DFT results

When cubic VAg3Se4 [P-43m] is calculated with r2SCAN, the atomic volume is 29 Å^3/atom.
We ran PBEsol on Heusler TiCo2Al [Fm-3m] (-1% uniaxial strain along [110]) (remark: without LO-TO splitting) and found that its ω_max(Γ) is 360 cm⁻¹.
When the single-layer MoSSe (S side down)/Zn(0001) interface is calculated with r²SCAN+rVV10 with HSE06 band edges (remark: this method failed a lab check: a barrier's change between two contacts, against spectra), the Schottky barrier height for electrons is 0.226 eV and the Schottky barrier height for holes is 1.72 eV.
We ran r²SCAN+rVV10 on trigonal Rh3Ba2 [P-3m1] and found that its interband ε2 at 0.5 eV is 45, its interband ε2 at 0.75 eV is 32, its interband ε2 at 1 eV is 37, its interband ε2 at 1.25 eV is 30, its interband ε2 at 1.5 eV is 25 and its interband ε2 at 2 eV is 12.
We ran r²SCAN+U on monoclinic RuNiSrO6 [C2] and found that its electric field gradient (EFG) Vzz at strontium nuclei is -5.35 ×10²¹ V/m², its η of the EFG at Sr is 0.35, its magnitude of the Sr quadrupole coupling constant is 39.4 MHz, its highest ν_NQR(Sr) is 6.51 MHz, its electric field gradient (EFG) Vzz at nickel nuclei is -2.39 ×10²¹ V/m² and its η of the EFG at Ni is 0.47.
When silicon incorporated on the boron sublattice in chalcopyrite CuBS2 is calculated with DD-RSH-CAM, the ε(1+/1-) − Ev is 2.70 eV and the Ec − ε(1+/1-) is 0.42 eV.
We ran r²SCAN+rVV10 on Cmcm HfGe2(021) on Pnnm RuSb2(010) (remark: this method failed a lab check: work of separation) and found that its work of separation (WoS) is 1.53 J/m2.
When Sb(0001) in contact with MgO(110) is calculated with r²SCAN+rVV10 with HSE06 band edges, the Schottky barrier height for electrons is 4.00 eV.
We ran r²SCAN+rVV10 with HSE06 band edges on Si on Al's site in GaAlTe3 [Cc] and found that its zero-phonon transition energy for hole capture by the q = -1 defect is 0.92 eV and its Franck-Condon shift dFC for capture of a hole by a center of charge -1 is 0.61 eV.
When Gd2SbI2 [P-3m1] is calculated with r²SCAN+rVV10, the resistivity–mean free path product along the worst axis is 874 ×10⁻¹⁶ Ω m².
When tetragonal Ir4ThNa2Si4 [I4/mmm] is calculated with r2SCAN, the enthalpy of formation is -0.8 eV/atom.
When the (0 1 0) monoclinic Be2SiO4 surface [Pc] is calculated with r2SCAN, the E_vac − E_VBM is 7.3 eV.
We ran r2SCAN on thortveitite-type Mg2As2O7 and found that its average electronic contribution to the dielectric constant is 2.97.
We ran r²SCAN+rVV10 on C16H26B2N2O8 [P1] and found that its formation energy relative to the convex hull is 142 meV atom⁻¹, its cohesive energy is 4.76 eV/atom and its mass density is 1.47 g/cc.
We ran HSE06 on triclinic C10H8BiCl3N2 [P-1] and found that its computed bandgap is 3.5 eV.
We ran r2SCAN on orthorhombic MoMgO4 [Cmcm] and found that its orientationally averaged effective hole mass (harmonic average) is 1.355 m₀, its Voigt–Reuss–Hill shear modulus is 44.61 GPa, its isotropic Young's modulus in the Voigt–Reuss–Hill (VRH) scheme is 109.3 GPa, its Voigt-Reuss-Hill Poisson ratio ν_VRH is 0.225 and its isotropic aggregate VP is 5.667 km/s.
When the 99Ru Mössbauer effect in monoclinic Ru2Y3Si4 [C2/m] is calculated with r2SCAN, the isomer shift at Ru nuclei with respect to a metallic Ru absorber is -0.25 mm/s, the electric quadrupole interaction parameter eQV_zz for ruthenium is 0.37 mm/s, the electric field gradient (EFG) Vzz at ruthenium nuclei is 4.83 ×10²¹ V/m² and the η of the EFG at Ru is 0.49.
We ran r2SCAN on trigonal NaTl3Se2O8 [P-3m1] and found that its electric field gradient (EFG) Vzz at sodium nuclei is -0.088 ×10²¹ V/m², its η of the EFG at Na is 0.00, its magnitude of the Na quadrupole coupling constant is 0.221 MHz, its highest ν_NQR(Na) is 0.111 MHz, its electric field gradient (EFG) Vzz at selenium nuclei is -2.41 ×10²¹ V/m² and its η of the EFG at Se is 0.00.
We ran r²SCAN with HSE06 band edges on niobium incorporated on the titanium sublattice in monoclinic Ti4Lu2O11 [C2/c] (Wyck. 8f, x/a = 0.03, y/b = 0.48, z/c = 0.4) and found that its number of unpaired electrons (q = +1) is 0.00, its number of unpaired electrons (q = 0) is 1 and its number of unpaired electrons (q = -1) is 0.00.
We ran r²SCAN-L on hexagonal Ti6Ge2Ta [P-62m] and found that its enthalpy of formation is -0.2 eV/atom.
We ran r²SCAN+rVV10 with HSE06 band edges on cubic MgSe(100) with a cubic CdS(100) overlayer and found that its ΔEv (film relative to the substrate) is -0.45 eV and its ΔEc (film relative to the substrate) is -0.88 eV.
We ran r2SCAN on the dilute limit of Cu doping in monoclinic NbHf2C2 [C2/c] and found that its dilute heat of solution of Cu is 2.69 eV, its E_sol(Cu) at the solubility limit is 2.78 eV, its change in crystal volume on incorporating a single copper impurity is 9.1 Å3 and its enthalpy of solution at saturation relative to that from the pure element is 0.09 eV.
We ran r²SCAN+rVV10 with HSE06 band edges on the CH/HfS3 vdW heterojunction (remark: unreliable, as it has next to no gap) and found that its ΔEc (top layer relative to the bottom layer) is 3.55 eV.
We ran r²SCAN+rVV10 on orthorhombic MnPbBaSe3 [Cmcm] and found that its largest sphere-integrated spin magnetic moment is 4.20 μB.